Calculated properties

formula & space group & functional & result \\
\hline
tetragonal CuO & P4_2/mmc, #131 & SG4 & unit cell volume (Z = 2) 42.93 Å³; volume per atom 10.73 Å³ \\
Ba2AuO2Br & R-3m & PBEsol & unit-cell volume (hexagonal axes) 471.4 Å³; number of atoms in the cell 18 \\
SrSc2HfO6 & R-3 & BLYP & unit-cell volume (hexagonal axes, 30 atoms) 475.2 Å³ \\
hexagonal AgCuN & P-6m2, #187 & PBEsol & volume of the conventional unit cell (Z = 1) 39.45 Å³ \\